At the r2SCAN with HSE06 band edges level, N on Se's site in pyrite-type MgSe2 [Pa-3] (in the growth that favours it most) (remark: further charges may be stable) shows a formation energy with Fermi level at valence band top (charge +1) of 4.07 eV, a formation energy with Fermi level at valence band top (charge 0) of 3.96 eV and a formation energy with Fermi level at valence band top (charge -1) of 4.66 eV.
At the r2SCAN with HSE06 band edges level, Cr on Zn's site in wurtzite-stannite Cu2ZnGeS4 [Pmn21] shows a zero phonon line (electron capture at charge +1) of 1.16 eV, a relaxation energy (electron capture at charge +1) of 0.10 eV, an emission peak if radiative (electron capture at charge +1) of 1.06 eV and an emission width at 300 K (electron capture at charge +1) of 0.17 eV.
At the r2SCAN level, hexagonal Ca₃Ge₄ [P6₃/m, hexagonal] shows a formation energy of -0.66 eV per atom.
According to r2SCAN with HSE06 band edges, a cobalt substitutional on magnesium in trigonal MgGeTeO₆ [P3̄1c, trigonal] has a unpaired electrons (charge +2) of 5, a unpaired electrons (charge +1) of 4 and a unpaired electrons (charge 0) of 3.
At the HSE06 level, orthorhombic HgNdCsTe₃ [Cmcm, orthorhombic] (remark: 4f levels left out) shows a computed least direct gap of 1.70 eV, a computed band gap with spin-orbit coupling of 1.47 eV and a computed least direct gap with spin-orbit coupling of 1.47 eV.
At the r2SCAN level, tetragonal Ac₄AsS₃ [I4/mmm, tetragonal] shows a density of 7.55 g/cm³, an energy above competing phases of -4 meV/atom, a cohesive energy of 5.41 eV/atom and a states at Fermi level of 0.42 per eV per atom.
When SNF (P-421c) is measured, a = 9.193, c = 4.299 Å (single crystal, X-ray diffraction) and the density is 2.326 g/cm³ (tetragonal, 293 K). At the r2SCAN+D3(BJ) level, tetragonal SNF [P4̄2₁c, tetragonal] shows a lattice constant a of 9.090 Å, a lattice constant c of 4.183 Å, a density of 2.501 g/cm³, a mean distance to the nearest neighbour of 1.576 Å, a shortest distance from S to its first shell of neighbours of 1.546 Å and a longest distance from S to its first shell of neighbours of 1.654 Å.
At the r2SCAN+U+rVV10 level, Ga2VCl8 [C2/c] shows a quadrupole coupling size (V) of 0.444 MHz and a highest NQR line (V) of 0.095 MHz.
According to r2SCAN, orthorhombic MgSe₂O₅ (magnesium diselenite) [Pbcn, orthorhombic] (at 300 kelvin) has a lattice thermal conductivity within one 100 nm grain (a) of 2.8 W/(m K), a lattice thermal conductivity within one 100 nm grain (b) of 1.8 W/(m K) and a lattice thermal conductivity within one 100 nm grain (c) of 2.3 W/(m K).
According to r2SCAN, hexagonal Sn₃RhY₃Ge₂ [P6̄2m, hexagonal] has a states at Fermi level with spin-orbit coupling of 0.66 per eV per atom.
At the PBEsol level, tetragonal Al₅MnTi₂ [P4/mmm, tetragonal] shows a formation energy of -0.39 eV per atom.
At the r2SCAN level, orthorhombic AuCu₅Pd₆ [Cmmm, orthorhombic] shows a plasma frequency of 5.18 eV, a rms Fermi velocity of 4.92 ×10⁵ m/s, a resistivity times mean free path of 11.4 ×10⁻¹⁶ Ω m², a lowest plasma frequency of 4.91 eV, a highest plasma frequency of 5.63 eV and a resistivity times mean free path along best axis of 10.5 ×10⁻¹⁶ Ω m².
At the r2SCAN level, monoclinic PbCa₅S₆ [C2/m, monoclinic] shows an energy above hull of 13 meV/atom, a cohesive energy of 4.73 eV/atom, a density of 3.49 g/cm³ and a formation energy with spin-orbit coupling of -2.126 eV/atom.
At the r2SCAN level, TiIn [Pmma] shows a net magnetic moment of 0.00 μB per atom.
According to r2SCAN, Sc2HfZn2 [Cmcm] has an electrons per atom (filled shells, Sc 3d) of 2.1, a band centre from the Fermi level (filled shells, Sc 3d) of -1.36 eV, an electrons per atom (filled shells, Hf 5d) of 3.4, a band centre from the Fermi level (filled shells, Hf 5d) of -1.59 eV, an electrons per atom (filled shells, Zn 3d) of 9.9 and a band centre from the Fermi level (filled shells, Zn 3d) of -7.25 eV.
At the PET-OMat-S (machine-learned potential) level, tetragonal Co₃TaTi₄ [P4/mmm, tetragonal] shows a lowest optical phonon at the zone centre (negative if imaginary) of 65.87 cm⁻¹.
At the HSE06 level, Pb3Bi(PO4)3 [Cc] shows a volume of 15.2 Å³ per atom.
According to r2SCAN, BaAuGa2Si [Imm2] has a nearest neighbours (Ga–Si) of 2.58 Å, a nearest neighbours (Au–Si) of 2.60 Å and a nearest neighbours (Ba–Ga) of 3.43 Å.
At the r2SCAN + spin-orbit coupling level, orthorhombic Sc₃SbO₇ [Cmcm, orthorhombic] shows a valence spin splitting of 0.00 meV, a valence spin splitting coefficient α of 0.00 eV Å, a conduction spin splitting of 0.00 meV and a conduction spin splitting coefficient α of 0.00 eV Å.
According to r2SCAN, monoclinic Ga₃CoY₂ [Cm, monoclinic] has a density of 6.497 g/cm³, a mean distance to the nearest neighbour of 2.627 Å, a lattice constant a of 10.32 Å, a lattice constant b of 4.216 Å, a lattice constant c of 7.082 Å and a β of the conventional cell of 132.3 °.
At the r2SCAN level, Mn2AlC [P63/mmc] shows a colour CIELAB (L*) of 77, a colour CIELAB (a*) of -2, a colour CIELAB (b*) of 7 and a colour CIELAB (C*) of 7.
At the HISS level, a (1 0 0)-oriented surface of orthorhombic ZnTiZr₄ [Cmmm, orthorhombic] (film 10.8 angstroms in thickness) shows a work function of 3.65 eV.
According to r2SCAN, a (1 0 1)-oriented surface of tetragonal Ir₃Co [I4/mmm, tetragonal] (terminated by half a layer of Co over Ir) has an outer atoms move out from slab middle (Co) of -0.22 Å.
At the r2SCAN level, Cs5K3S2Se2 [Cm] shows a lowest optical phonon at the zone centre (negative if imaginary) of 32.90 cm⁻¹, a mean electronic relative permittivity of 3.211 and a long-wavelength refractive index (mean over directions) of 1.792.